{"compound": "tetragonal ordered BaCd0.5Zn0.5AsF", "space_group": "P-4m2, tetragonal", "method": "r²SCAN shifted to the HSE06 gap", "theoretical excess of the optical onset over the energy gap [eV]": 1.05, "threshold energy for direct absorption of 10 per micrometer [eV]": 2.81, "absorption coefficient at 589 nm from direct transitions [per μm]": 0.27, "photovoltaic efficiency limit of a 0.5 μm film from direct optical transitions [%]": 11.0}
{"compound": "In6S7", "space_group": "P21/m", "method": "r²SCAN shifted to the HSE06 gap", "theoretical excess of the optical onset over the energy gap [eV]": 0.39, "threshold energy for direct absorption of 10 per micrometer [eV]": 2.48, "absorption coefficient at 589 nm from direct transitions [per μm]": 3.4, "photovoltaic efficiency limit of a 0.5 μm film from direct optical transitions [%]": 18.2}
{"compound": "Hf2Ir2BiSb", "space_group": "Pm", "method": "r²SCAN shifted to the HSE06 gap", "theoretical excess of the optical onset over the energy gap [eV]": 0.06, "threshold energy for direct absorption of 10 per micrometer [eV]": 2.07, "absorption coefficient at 589 nm from direct transitions [per μm]": 10, "photovoltaic efficiency limit of a 0.5 μm film from direct optical transitions [%]": 24.4}
{"compound": "LiPtH2F8", "space_group": "P-1", "method": "r²SCAN+rVV10 shifted to the HSE06 gap", "theoretical excess of the optical onset over the energy gap [eV]": 0.03, "threshold energy for direct absorption of 10 per micrometer [eV]": 1.89, "photovoltaic efficiency limit of a 0.5 μm film from direct optical transitions [%]": 11.8}
{"compound": "monoclinic AgTeO4", "space_group": "P2/m, monoclinic", "method": "r²SCAN+rVV10 shifted to the HSE06 gap", "theoretical excess of the optical onset over the energy gap [eV]": 0.04, "threshold energy for direct absorption of 10 per micrometer [eV]": 1.92, "photovoltaic efficiency limit of a 0.5 μm film from direct optical transitions [%]": 22.4}
{"compound": "Al5P3S3", "space_group": "Pmm2", "method": "r²SCAN shifted to the HSE06 gap", "theoretical excess of the optical onset over the energy gap [eV]": 1.46, "threshold energy for direct absorption of 10 per micrometer [eV]": 4.41, "absorption coefficient at 589 nm from direct transitions [per μm]": 0.00, "photovoltaic efficiency limit of a 0.5 μm film from direct optical transitions [%]": 0.4}
{"compound": "monoclinic Rb2PbZrSe4", "space_group": "P2/m, monoclinic", "method": "r²SCAN+rVV10 shifted to the HSE06 gap", "theoretical excess of the optical onset over the energy gap [eV]": 0.84, "threshold energy for direct absorption of 10 per micrometer [eV]": 2.23, "absorption coefficient at 589 nm from direct transitions [per μm]": 4.8, "photovoltaic efficiency limit of a 0.5 μm film from direct optical transitions [%]": 13.2}
{"compound": "trigonal TlAgPuCl6", "space_group": "P-31c, trigonal", "method": "r²SCAN+rVV10 shifted to the HSE06 gap", "theoretical excess of the optical onset over the energy gap [eV]": 0.03, "threshold energy for direct absorption of 10 per micrometer [eV]": 2.07, "absorption coefficient at 589 nm from direct transitions [per μm]": 10, "photovoltaic efficiency limit of a 0.5 μm film from direct optical transitions [%]": 29.9}
{"compound": "tetragonal CaSiP2", "space_group": "P4_12_12, tetragonal", "method": "r²SCAN shifted to the HSE06 gap", "theoretical excess of the optical onset over the energy gap [eV]": 0.59, "threshold energy for direct absorption of 10 per micrometer [eV]": 2.91, "absorption coefficient at 589 nm from direct transitions [per μm]": 0.26, "photovoltaic efficiency limit of a 0.5 μm film from direct optical transitions [%]": 13.2}
{"compound": "rhombohedral V2Ru3Ge2", "space_group": "R3m, rhombohedral", "method": "r²SCAN shifted to the HSE06 gap", "theoretical excess of the optical onset over the energy gap [eV]": 0.74, "threshold energy for direct absorption of 10 per micrometer [eV]": 1.78, "absorption coefficient at 589 nm from direct transitions [per μm]": 56, "photovoltaic efficiency limit of a 0.5 μm film from direct optical transitions [%]": 12.6}
{"compound": "monoclinic Li2P2Se6", "space_group": "C2/m, monoclinic", "method": "r²SCAN shifted to the HSE06 gap", "theoretical excess of the optical onset over the energy gap [eV]": 0.31, "threshold energy for direct absorption of 10 per micrometer [eV]": 2.48, "absorption coefficient at 589 nm from direct transitions [per μm]": 0.00, "photovoltaic efficiency limit of a 0.5 μm film from direct optical transitions [%]": 15.4}
{"compound": "orthorhombic LaCuO3", "space_group": "Pnma, orthorhombic", "method": "r²SCAN shifted to the HSE06 gap", "theoretical excess of the optical onset over the energy gap [eV]": 0.57, "threshold energy for direct absorption of 10 per micrometer [eV]": 2.29, "absorption coefficient at 589 nm from direct transitions [per μm]": 0.00, "photovoltaic efficiency limit of a 0.5 μm film from direct optical transitions [%]": 12.3}
{"compound": "RhOF", "space_group": "P21", "method": "r²SCAN shifted to the HSE06 gap", "theoretical excess of the optical onset over the energy gap [eV]": 0.20, "threshold energy for direct absorption of 10 per micrometer [eV]": 1.78, "absorption coefficient at 589 nm from direct transitions [per μm]": 63, "photovoltaic efficiency limit of a 0.5 μm film from direct optical transitions [%]": 24.6}
{"compound": "orthorhombic Li2AgSiF8", "space_group": "Cmmm, orthorhombic", "method": "r²SCAN shifted to the HSE06 gap", "theoretical excess of the optical onset over the energy gap [eV]": 0.03, "threshold energy for direct absorption of 10 per micrometer [eV]": 3.08, "absorption coefficient at 589 nm from direct transitions [per μm]": 0.00, "photovoltaic efficiency limit of a 0.5 μm film from direct optical transitions [%]": 2.0}
{"compound": "rhombohedral RbTl2VBr6", "space_group": "R-3, rhombohedral", "method": "r²SCAN+U+rVV10 shifted to the HSE06 gap", "theoretical excess of the optical onset over the energy gap [eV]": 0.15, "threshold energy for direct absorption of 10 per micrometer [eV]": 4.53, "absorption coefficient at 589 nm from direct transitions [per μm]": 0.00, "photovoltaic efficiency limit of a 0.5 μm film from direct optical transitions [%]": 8.2}
{"compound": "orthorhombic MnFe3O5", "space_group": "Cmcm, orthorhombic", "method": "r²SCAN+U shifted to the HSE06 gap", "theoretical excess of the optical onset over the energy gap [eV]": 0.13, "threshold energy for direct absorption of 10 per micrometer [eV]": 1.96, "absorption coefficient at 589 nm from direct transitions [per μm]": 14, "photovoltaic efficiency limit of a 0.5 μm film from direct optical transitions [%]": 24.8}
{"compound": "monoclinic BaYAgSe3", "space_group": "P2_1/m, monoclinic", "method": "r²SCAN+rVV10 shifted to the HSE06 gap", "theoretical excess of the optical onset over the energy gap [eV]": 0.62, "threshold energy for direct absorption of 10 per micrometer [eV]": 3.37, "absorption coefficient at 589 nm from direct transitions [per μm]": 0.16, "photovoltaic efficiency limit of a 0.5 μm film from direct optical transitions [%]": 12.3}
{"compound": "Sr2Zn3As2O2", "space_group": "I4/mmm", "method": "r²SCAN shifted to the HSE06 gap", "theoretical excess of the optical onset over the energy gap [eV]": 0.36, "threshold energy for direct absorption of 10 per micrometer [eV]": 3.33, "absorption coefficient at 589 nm from direct transitions [per μm]": 1.7, "photovoltaic efficiency limit of a 0.5 μm film from direct optical transitions [%]": 19.7}
{"compound": "C10H12N4O2SZn", "space_group": "P-1", "method": "r²SCAN+rVV10 shifted to the HSE06 gap", "theoretical excess of the optical onset over the energy gap [eV]": 0.07, "threshold energy for direct absorption of 10 per micrometer [eV]": 3.10, "absorption coefficient at 589 nm from direct transitions [per μm]": 0.00, "photovoltaic efficiency limit of a 0.5 μm film from direct optical transitions [%]": 5.1}
{"compound": "tetragonal ordered Mg0.4Cd0.2Zn0.4Te", "space_group": "I-4m2, tetragonal", "method": "r²SCAN+rVV10 shifted to the HSE06 gap", "theoretical excess of the optical onset over the energy gap [eV]": 0.06, "threshold energy for direct absorption of 10 per micrometer [eV]": 3.16, "absorption coefficient at 589 nm from direct transitions [per μm]": 0.00, "photovoltaic efficiency limit of a 0.5 μm film from direct optical transitions [%]": 14.3}
{"compound": "triclinic ordered MgW0.5Mo0.5O3", "space_group": "P1, triclinic", "method": "r²SCAN+U shifted to the HSE06 gap", "theoretical excess of the optical onset over the energy gap [eV]": 0.08, "threshold energy for direct absorption of 10 per micrometer [eV]": 2.46, "absorption coefficient at 589 nm from direct transitions [per μm]": 2.7, "photovoltaic efficiency limit of a 0.5 μm film from direct optical transitions [%]": 26.6}
{"compound": "triclinic C11H8BrNO3", "space_group": "P-1, triclinic", "method": "r²SCAN+rVV10 shifted to the HSE06 gap", "theoretical excess of the optical onset over the energy gap [eV]": 0.01, "threshold energy for direct absorption of 10 per micrometer [eV]": 2.96, "absorption coefficient at 589 nm from direct transitions [per μm]": 0.00, "photovoltaic efficiency limit of a 0.5 μm film from direct optical transitions [%]": 8.1}
{"compound": "Ra3As2S8", "space_group": "P-3m1", "method": "r²SCAN+rVV10 shifted to the HSE06 gap", "theoretical excess of the optical onset over the energy gap [eV]": 0.43, "threshold energy for direct absorption of 10 per micrometer [eV]": 4.02, "absorption coefficient at 589 nm from direct transitions [per μm]": 0.00, "photovoltaic efficiency limit of a 0.5 μm film from direct optical transitions [%]": 6.5}
{"compound": "orthorhombic CsLiNpS3", "space_group": "Cmcm, orthorhombic", "method": "r²SCAN+rVV10 shifted to the HSE06 gap", "theoretical excess of the optical onset over the energy gap [eV]": 0.28, "threshold energy for direct absorption of 10 per micrometer [eV]": 3.01, "absorption coefficient at 589 nm from direct transitions [per μm]": 0.00, "photovoltaic efficiency limit of a 0.5 μm film from direct optical transitions [%]": 5.3}
{"compound": "monoclinic La3Al2TiO9", "space_group": "C2/m, monoclinic", "method": "r²SCAN+U shifted to the HSE06 gap", "theoretical excess of the optical onset over the energy gap [eV]": 0.53, "absorption coefficient at 589 nm from direct transitions [per μm]": 3.1, "photovoltaic efficiency limit of a 0.5 μm film from direct optical transitions [%]": 19.1}
{"compound": "Re3Se4Br", "space_group": "P21/c", "method": "r²SCAN shifted to the HSE06 gap", "theoretical excess of the optical onset over the energy gap [eV]": 0.14, "threshold energy for direct absorption of 10 per micrometer [eV]": 2.38, "absorption coefficient at 589 nm from direct transitions [per μm]": 0.00, "photovoltaic efficiency limit of a 0.5 μm film from direct optical transitions [%]": 15.3}
{"compound": "monoclinic KTlOs2O8", "space_group": "C2/m, monoclinic", "method": "r²SCAN shifted to the HSE06 gap", "theoretical excess of the optical onset over the energy gap [eV]": 0.00, "threshold energy for direct absorption of 10 per micrometer [eV]": 2.48, "absorption coefficient at 589 nm from direct transitions [per μm]": 0.36, "photovoltaic efficiency limit of a 0.5 μm film from direct optical transitions [%]": 15.6}
{"compound": "orthorhombic SrPu2S4", "space_group": "Cmcm, orthorhombic", "method": "r²SCAN+rVV10 shifted to the HSE06 gap", "theoretical excess of the optical onset over the energy gap [eV]": 0.04, "threshold energy for direct absorption of 10 per micrometer [eV]": 1.83, "absorption coefficient at 589 nm from direct transitions [per μm]": 9.9, "photovoltaic efficiency limit of a 0.5 μm film from direct optical transitions [%]": 27.3}
{"compound": "IrIn2Ga", "space_group": "I41/amd", "method": "r²SCAN shifted to the HSE06 gap", "theoretical excess of the optical onset over the energy gap [eV]": 0.72, "threshold energy for direct absorption of 10 per micrometer [eV]": 1.63, "absorption coefficient at 589 nm from direct transitions [per μm]": 34, "photovoltaic efficiency limit of a 0.5 μm film from direct optical transitions [%]": 11.5}
{"compound": "monoclinic CuAuSeS3", "space_group": "P2_1/m, monoclinic", "method": "r²SCAN shifted to the HSE06 gap", "theoretical excess of the optical onset over the energy gap [eV]": 0.51, "threshold energy for direct absorption of 10 per micrometer [eV]": 1.75, "absorption coefficient at 589 nm from direct transitions [per μm]": 29, "photovoltaic efficiency limit of a 0.5 μm film from direct optical transitions [%]": 18.4}
{"compound": "orthorhombic K2ZnSn", "space_group": "Cmcm, orthorhombic", "method": "r²SCAN shifted to the HSE06 gap", "theoretical excess of the optical onset over the energy gap [eV]": 0.37, "threshold energy for direct absorption of 10 per micrometer [eV]": 1.75, "absorption coefficient at 589 nm from direct transitions [per μm]": 41, "photovoltaic efficiency limit of a 0.5 μm film from direct optical transitions [%]": 14.1}
{"compound": "orthorhombic CrSbS3", "space_group": "Pnma, orthorhombic", "method": "r²SCAN+rVV10 shifted to the HSE06 gap", "theoretical excess of the optical onset over the energy gap [eV]": 0.56, "threshold energy for direct absorption of 10 per micrometer [eV]": 2.38, "absorption coefficient at 589 nm from direct transitions [per μm]": 0.17, "photovoltaic efficiency limit of a 0.5 μm film from direct optical transitions [%]": 13.2}